Calculated properties

- Fe2Ni2Ir in P2/m: r2SCAN unit cell volume 959.2 Å³, number of atoms in the cell 80